{"compound": "C18H13Br2Cl", "space_group": "C2, no. 5", "method": "r2SCAN+rVV10", "electrons per atom (filled shells, C 2p)": 3.1, "electrons per atom (filled shells, H 1s)": 0.7, "band centre from the valence band top (filled shells, H 1s) [eV]": -5.72, "electrons per atom (filled shells, Br 4p)": 5.2, "band centre from the valence band top (filled shells, Br 4p) [eV]": -2.08, "electrons per atom (filled shells, Cl 3p)": 5.1}
{"compound": "ScBr3", "space_group": "P63/mcm", "method": "r2SCAN+rVV10", "net magnetic moment [μB per atom]": 0.00}
{"compound": "KPd2P2", "space_group": "I4/mmm, no. 139", "method": "PBEsol", "lowest optical phonon at the zone centre (negative if imaginary) [cm⁻¹]": 77.07}
{"compound": "orthorhombic YMO", "space_group": "Pnma, no. 62", "system": "at a temperature of 300 K", "method": "r2SCAN+U", "lattice thermal conductivity [W/(m K)]": 5.8, "isotopically pure lattice thermal conductivity [W/(m K)]": 5.8, "lattice thermal conductivity in 100 nm grains [W/(m K)]": 4.3, "lattice thermal diffusivity [mm²/s]": 2.0, "isochoric heat capacity [MJ/(m³ K)]": 2.87, "heat capacity weighted anharmonic linewidth percent of frequency": 1.9}
{"compound": "TiFeRhGa", "space_group": "F-43m, no. 216", "method": "r2SCAN", "states at the Fermi level per eV per atom of its element (Ti 3d)": 0.037, "states at the Fermi level per eV per atom of its element (Fe 3d)": 0.080, "states at the Fermi level per eV per atom of its element (Rh 4d)": 0.050, "states at the Fermi level per eV per atom of its element (Ga 4s)": 0.001, "states at the Fermi level per eV per atom of its element (Ga 4p)": 0.021}
{"compound": "Cs2MgMnAg2S4", "space_group": "C222, no. 21", "method": "HSE06", "volume [Å³ per atom]": 28.0}
{"compound": "CaAl2Si6O16·5H2O", "space_group": "P2_1, no. 4", "method": "r2SCAN", "shear modulus [GPa]": 32.0, "Young's modulus [GPa]": 79.9, "Poisson ratio": 0.25, "density [g/cm³]": 2.22, "hydrostatic bulk modulus [GPa]": 49.5, "universal anisotropy index": 0.60, "measured": "density = 2.21 g/cm³ (goosecreekite)"}
{"compound": "MoCoRhAl3", "space_group": "P4/mmm, no. 123", "system": "1/1 superlattice", "method": "SevenNet-l3i5 (machine-learned potential)", "remark": "doubtful: it relaxed to a cell whose proportions differ from the given one's by over 8%", "shear modulus (Hill average) [GPa]": 52.83, "Young's modulus (Hill average) [GPa]": 144.9, "elastic constant C11 [GPa]": 277.7, "elastic constant C12 [GPa]": 104.8, "elastic constant C13 [GPa]": 171.1, "elastic constant C33 [GPa]": 238.8}